Calculated properties

DFT (r2SCAN) run on BaCaSn2O6 [P4/mmm, tetragonal] finished: conventional cell volume = 135.7 Å³, number of formula units Z = 1, volume per atom = 13.57 Å³
DFT (r2SCAN) run on Sb2RuFeO6 [Cm, monoclinic] finished: volume of the unit cell (20 atoms) = 267.3 Å³, volume per atom = 13.36 Å³
MS-PBEl run on Ca2Pt3Au3Al4 [Cmmm, orthorhombic] finished: unit cell volume (Z = 2) = 441.4 Å³
DFT (LDA) run on GeBi2In2Se7 [P-3m1, trigonal] finished: volume of the conventional unit cell (Z = 1) = 299.6 Å³
PET-MAD-S 1.6 (machine-learned potential) run on ordered Sn0.875Ge0.125 [Cm, monoclinic] finished: unit-cell volume (16 atoms) = 542.6 Å³
PET-OMat-S (machine-learned potential) run on NiAg [P4/mmm, tetragonal] finished: volume of the unit cell (2 atoms) = 28.23 Å³
DFT (r2SCAN) run on Mg2GaAsN4 [Pmn21] finished: cell volume V = 188.3 Å³, number of formula units Z = 2
DFT (r2SCAN) run on Hf2Zr2In [I4/mmm, tetragonal] finished: cell volume V (10 atoms) = 226.1 Å³, volume per atom = 22.61 Å³
DFT (r2SCAN) run on Au2Ga3 [P-3m1, trigonal] finished: unit cell volume (Z = 1) = 94.80 Å³
MACE-MPA-0 (machine-learned potential) run on IrAl6Si2 [P-62m, hexagonal] finished: volume of the conventional unit cell (Z = 1) = 145.0 Å³
DFT-PBEsol run on stishovite (SiO2) finished: unit cell volume (Z = 2) = 47.13 Å³
DFT (r2SCAN) run on half-Heusler YNiBi finished: cell volume V = 268.4 Å³, number of formula units Z = 4, volume per atom = 22.36 Å³
DFT (LDA) run on pyrite-type ZnSe2 finished: unit cell volume = 234.6 Å³, number of formula units Z = 4
DFT (r2SCAN) run on Hg8SeTe7 [P-42m] finished: volume of the conventional unit cell = 555.7 Å³, number of formula units Z = 1
DFT-PBEsol run on Hf3V4N7 [C2/m, monoclinic] finished: volume of the unit cell (28 atoms) = 279.1 Å³, volume per atom = 9.968 Å³
r²SCAN+rVV10 run on LiAgF6 [P-31c] finished: volume of the unit cell = 200.8 Å³, number of atoms in the cell = 16, volume per atom = 12.55 Å³